Computed values

Task: estimate the r²SCAN + spin-orbit coupling result for monoclinic Fe2Pd8Ge (C2/m, monoclinic).
Answer: magnetocrystalline anisotropy coefficient 0.47 MJ/m³, magnetic anisotropy ΔE 0.24 meV per magnetic atom, anisotropy field 2.0 T, magnetic hardness parameter √(K/(μ₀M_s²)) 1.28, theoretical limit of the magnetic energy product (BH)_max 72 kJ/m³ and μ₀M_spin 0.60 T

Q: What does DFT-r2SCAN give for cubic TiCoPtAl (F-43m, cubic)?
A: The V/N is 14 Å³ per atom.

Task: estimate the r²SCAN+rVV10 with HSE06 band edges result for a F-site vacancy in monoclinic Ca2BiF (P21/c, monoclinic) (in the growth that favours it most).
Answer: formation energy (charge +1, Fermi level at VBM) 0.03 eV, formation energy (charge 0, Fermi level at VBM) 0.54 eV and formation energy (charge -1, Fermi level at VBM) 2.15 eV

Task: estimate the PET-MAD-S 1.6 (machine-learned potential) result for rhombohedral SrCaNI (R3m, rhombohedral).
Answer: ΔHf -1.4 eV/atom

Q: What does DFT-r2SCAN give for orthorhombic LuMn6Al6 (Imm2, orthorhombic)?
A: The maximum local magnetic moment is 3.08 μ_B, the magnetic polarization J is 0.00 T, the Fermi-level spin polarization magnitude is 0.00 % and the energy by which FM order is favored over the best competing order is -160 meV per magnetic atom.

Q: What does r²SCAN+U give for MnTi2SbO8 (Cmmm)?
A: The energy above the hull (EAH) is 7 meV per atom, the density is 5.11 g cm⁻³ and the SOC-corrected formation energy is -2.555 eV/atom.

Task: estimate the DFT-HSE06 result for tetragonal NaZnVO4 (I-4, tetragonal).
Answer: calculated minimum direct band gap 5.10 eV and calculated band gap including spin-orbit coupling 4.89 eV

Q: What does DFT-r2SCAN give for tetragonal IrPd12Pt3 (P4/mmm, tetragonal)?
A: The DOS at EF is 1.52 per eV per atom.

Task: estimate the DFT-r2SCAN result for the (100) surface of orthorhombic NaNbO3 (Pmc21, orthorhombic).
Answer: surface ionization energy 5.6 eV

Q: What does r²SCAN+rVV10 give for monoclinic CsKAgSb (P21/m, monoclinic)?
A: The bulk/shear modulus ratio is 2.20, the longitudinal elastic wave velocity (vl) is 2.64 km/s, the speed of sound (transverse waves) is 1.41 km/s, the average elastic wave velocity vm is 1.57 km/s, the TD is 141 K and the minimum lattice contribution to the thermal conductivity is 0.27 W/m-K.

Q: What does r²SCAN+rVV10 give for Rb2Ag2MgBr6 (C2/m)?
A: The Bader volume averaged over Rb sites is 29.6 Å³, the Bader volume averaged over Ag sites is 23.1 Å³, the Bader volume averaged over Mg sites is 6.0 Å³ and the Bader volume averaged over Br sites is 38.4 Å³.

Task: estimate the DFT-r2SCAN result for orthorhombic Sc2IrNi (Cmmm, orthorhombic).
Answer: DOS near EF (about ±0.4 eV) 0.504 states/eV per atom and highest Γ-point phonon frequency of the simulation cell 333.4 cm^-1